DFT results

r²SCAN run on orthorhombic LuScHfC2 (space group Imm2, no. 44) finished: volume of the conventional unit cell (10 atoms) = 160.5 Å³, volume per atom = 16.05 Å³
r²SCAN run on monoclinic In2GaAlAs3P (space group Cm, no. 8) finished: volume of the conventional unit cell = 397.2 Å³, number of atoms in the cell = 16
rVV10 run on La2GeI2 (space group R-3m) finished: volume of the conventional unit cell (hexagonal axes) = 568.4 Å³, number of formula units Z = 3, volume per atom = 37.89 Å³
LDA run on tetragonal LiTlSe (space group P4/nmm, no. 129) finished: volume of the conventional unit cell (6 atoms) = 132.0 Å³, volume per atom = 22.00 Å³
r²SCAN+rVV10 run on triclinic C13H16ClNOS (space group P-1, no. 2) finished: volume of the conventional unit cell (66 atoms) = 629.6 Å³
r²SCAN+rVV10 run on Sc2S3 (space group Pbcn) finished: volume of the conventional unit cell = 407.0 Å³, number of atoms in the cell = 20
r²SCAN+rVV10 run on tetragonal Y5AuTe4 (space group I4/m, no. 87) finished: volume of the conventional unit cell = 571.2 Å³, number of formula units Z = 2
PBEsol run on trigonal Sc9Al3O2 (space group P-3m1, no. 164) finished: volume of the conventional unit cell = 249.5 Å³, number of atoms in the cell = 14
r²SCAN+rVV10 run on monoclinic In2GaSnSe6 (space group C2/c, no. 15) finished: volume of the conventional unit cell (Z = 4) = 1090 Å³
r²SCAN run on monoclinic Y3C2 (space group C2/m, no. 12) finished: volume of the conventional unit cell (10 atoms) = 212.8 Å³
LDA run on Rb2Sn2O3 (space group R-3m) finished: volume of the conventional unit cell (hexagonal axes, Z = 3) = 454.2 Å³
r²SCAN run on rhombohedral Pd3Se8 (space group R-3, no. 148) finished: volume of the conventional unit cell (hexagonal axes, 33 atoms) = 710.5 Å³, volume per atom = 21.53 Å³
LDA run on rhombohedral CsNaO8BrCl (space group R3m, no. 160) finished: volume of the conventional unit cell (hexagonal axes) = 530.0 Å³, number of atoms in the cell = 36
PBE run on tetragonal GaBP2 (space group P-4m2, no. 115) finished: volume of the conventional unit cell (4 atoms) = 63.72 Å³, volume per atom = 15.93 Å³
B3LYP run on Tl2Hg3S4 (space group C2/c) (remark: it relaxed far from the starting structure) finished: volume of the conventional unit cell (Z = 4) = 1243 Å³
r²SCAN run on orthorhombic Na2AgSb (space group Cmcm, no. 63) finished: volume of the conventional unit cell (16 atoms) = 419.5 Å³
PBEsol run on orthorhombic ScHf2Al3 (space group Imma, no. 74) finished: volume of the conventional unit cell (24 atoms) = 442.3 Å³, volume per atom = 18.43 Å³
r²SCAN run on monoclinic Sn4CO (space group P2/m, no. 10) finished: volume of the conventional unit cell = 123.0 Å³, number of atoms in the cell = 6, volume per atom = 20.49 Å³
PET-MAD-S 1.6 (machine-learned potential) run on tetragonal BaAg2Br8 (space group I422, no. 97) (remark: doubtful: it relaxed to a cell whose proportions differ from the given one's by over 8%) finished: volume of the conventional unit cell (Z = 2) = 748.0 Å³
r²SCAN run on tetragonal LaReSi (space group P4/nmm, no. 129) finished: volume of the conventional unit cell (6 atoms) = 129.5 Å³
r²SCAN run on tetragonal HfPd8 (space group I4/mmm, no. 139) finished: volume of the conventional unit cell (18 atoms) = 275.9 Å³
PET-MAD-S 1.6 (machine-learned potential) run on Ti2CN (space group P4/mmm) finished: volume of the conventional unit cell (4 atoms) = 39.52 Å³
rev-vdW-DF2 run on SnO (space group Pmn21) finished: volume of the conventional unit cell = 76.16 Å³, number of formula units Z = 2
r²SCAN run on orthorhombic LaAg (space group Cmcm, no. 63) finished: volume of the conventional unit cell (Z = 4) = 229.9 Å³
r²SCAN+U run on SrMnO2 (space group P2/m) finished: volume of the conventional unit cell = 165.5 Å³, number of atoms in the cell = 12
LDA run on α-PbO (space group P4/nmm) finished: volume of the conventional unit cell = 75.89 Å³, number of atoms in the cell = 4
MACE-MPA-0 (machine-learned potential) run on orthorhombic MgSn3O4 (space group Cmcm, no. 63) finished: volume of the conventional unit cell = 585.6 Å³, number of formula units Z = 4
r²SCAN+U run on monoclinic CrNbVO6 (space group Pc, no. 7) finished: volume of the conventional unit cell (18 atoms) = 189.9 Å³
PET-OMat-S (machine-learned potential) run on HCoSe2 (space group Cmcm) finished: volume of the conventional unit cell = 268.4 Å³, number of formula units Z = 4
PET-OMAD-S (machine-learned potential) run on rhombohedral MoSi7C8 (space group R3m, no. 160) finished: volume of the conventional unit cell (hexagonal axes, 48 atoms) = 509.9 Å³
PBEsol run on MnCoAlB2 (space group Amm2) finished: volume of the conventional unit cell = 88.77 Å³, number of formula units Z = 2, volume per atom = 8.877 Å³
PBE run on GdMg3 (space group Fm-3m) finished: volume of the conventional unit cell = 398.1 Å³, number of atoms in the cell = 16